Simulation summary

Task: estimate the r²SCAN result for orthorhombic Mg2CuGa3 (space group Pmm2, #25).
Answer: Bader volume averaged over Mg sites 6.4 Å^3, Bader volume averaged over Cu sites 20.1 Å^3 and Bader volume averaged over Ga sites 23.3 Å^3

Task: estimate the r²SCAN result for tetragonal Ti2PdPt (space group P4/mmm, #123).
Answer: Bader volume averaged over Ti sites 10.3 Å^3, Bader volume averaged over Pd sites 18.8 Å^3 and Bader volume averaged over Pt sites 22.2 Å^3

Task: estimate the r²SCAN result for tetragonal Fe8Co (space group I4/mmm, #139).
Answer: Bader volume averaged over Fe sites 11.6 Å^3 and Bader volume averaged over Co sites 12.0 Å^3

Q: What does r²SCAN give for orthorhombic NiCoPdS4 (space group Imma, #74)?
A: The Bader volume averaged over Ni sites is 9.4 Å^3, the Bader volume averaged over Co sites is 9.1 Å^3, the Bader volume averaged over Pd sites is 18.9 Å^3 and the Bader volume averaged over S sites is 18.1 Å^3.

Task: estimate the r²SCAN result for tetragonal HfZrTiZn (space group P4mm, #99).
Answer: Bader volume averaged over Hf sites 22.5 Å^3, Bader volume averaged over Zr sites 19.6 Å^3, Bader volume averaged over Ti sites 14.2 Å^3 and Bader volume averaged over Zn sites 20.4 Å^3

Task: estimate the r²SCAN result for hexagonal Ti6Sn2Si (space group P-62m, #189).
Answer: Bader volume averaged over Ti sites 12.9 Å^3, Bader volume averaged over Sn sites 29.8 Å^3 and Bader volume averaged over Si sites 23.9 Å^3

Task: estimate the r2SCAN+rVV10 result for trigonal KNaTeCl6 (space group P312, #149).
Answer: Bader volume averaged over K sites 21.8 Å^3, Bader volume averaged over Na sites 9.0 Å^3, Bader volume averaged over Te sites 17.1 Å^3 and Bader volume averaged over Cl sites 35.6 Å^3

Task: estimate the r2SCAN+rVV10 result for C23H14Br2O (space group P-1).
Answer: Bader volume averaged over C sites 10.5 Å^3, Bader volume averaged over H sites 6.6 Å^3, Bader volume averaged over O sites 18.8 Å^3 and Bader volume averaged over Br sites 36.0 Å^3

Q: What does r2SCAN+rVV10 give for triclinic C10H13NaO9 (space group P-1, #2)?
A: The Bader volume averaged over Na sites is 8.2 Å^3, the Bader volume averaged over H sites is 4.3 Å^3, the Bader volume averaged over C sites is 7.6 Å^3 and the Bader volume averaged over O sites is 16.4 Å^3.

Q: What does r²SCAN give for rhombohedral Au6Zn8Ge (space group R-3, #148)?
A: The Bader volume averaged over Au sites is 22.2 Å^3, the Bader volume averaged over Zn sites is 13.8 Å^3 and the Bader volume averaged over Ge sites is 16.4 Å^3.

Task: estimate the r2SCAN+rVV10 result for monoclinic CsTl2NbBr8 (space group P2/m, #10).
Answer: Bader volume averaged over Cs sites 39.3 Å^3, Bader volume averaged over Tl sites 32.0 Å^3, Bader volume averaged over Nb sites 12.3 Å^3 and Bader volume averaged over Br sites 37.5 Å^3

Q: What does r²SCAN give for MnPt4Zn3 (space group I4/mmm)?
A: The Bader volume averaged over Mn sites is 9.9 Å^3, the Bader volume averaged over Pt sites is 18.5 Å^3 and the Bader volume averaged over Zn sites is 10.2 Å^3.

Q: What does r²SCAN give for monoclinic PbGdAgS3 (space group C2/m, #12)?
A: The Bader volume averaged over Ag sites is 20.2 Å^3, the Bader volume averaged over Pb sites is 24.2 Å^3, the Bader volume averaged over Gd sites is 16.5 Å^3 and the Bader volume averaged over S sites is 26.6 Å^3.

Task: estimate the r²SCAN result for tetragonal TiSiAs (space group P4/nmm, #129).
Answer: Bader volume averaged over Ti sites 9.8 Å^3, Bader volume averaged over Si sites 16.5 Å^3 and Bader volume averaged over As sites 20.8 Å^3

Task: estimate the r²SCAN result for orthorhombic Ca3In2P4 (space group Pnnm, #58).
Answer: Bader volume averaged over Ca sites 14.1 Å^3, Bader volume averaged over In sites 20.6 Å^3 and Bader volume averaged over P sites 33.1 Å^3

Q: What does r²SCAN give for hexagonal TbAuGe (space group P63mc, #186)?
A: The Bader volume averaged over Tb sites is 16.8 Å^3, the Bader volume averaged over Au sites is 25.3 Å^3 and the Bader volume averaged over Ge sites is 20.7 Å^3.